inverse perovskite Ba3PbO (space group Pm-3m)
functional: revTPSS
unit cell volume (Z = 1): 163.3 Å³
volume per atom: 32.67 Å³

Ti₂PSn (space group P6₃/mmc, hexagonal)
functional: MS2
volume of the unit cell (8 atoms): 142.4 Å³
volume per atom: 17.80 Å³

CdMgHg₂STe₃ (space group Pm, monoclinic)
functional: r2SCAN+D4
unit cell volume: 255.3 Å³
number of formula units Z: 1
volume per atom: 31.91 Å³

nickel cobalt fluoride (NiCoF₄) (space group P2₁/c, monoclinic)
functional: DFT (r2SCAN)
volume of the unit cell: 123.8 Å³
number of formula units Z: 2
volume per atom: 10.32 Å³